First-principles data

crystal, space group, functional, result
Al3O3(PO4), R3m, r2SCAN, vibrational free energy (50 K) 98 meV/atom; vibrational free energy (100 K) 97 meV/atom; vibrational free energy (200 K) 93 meV/atom; vibrational free energy (298 K) 83 meV/atom; vibrational free energy (600 K) 22 meV/atom; vibrational free energy (1000 K) -109 meV/atom
Li(N2H4)2(BH4), Pca2_1, r2SCAN+rVV10, formation energy -0.23 eV per atom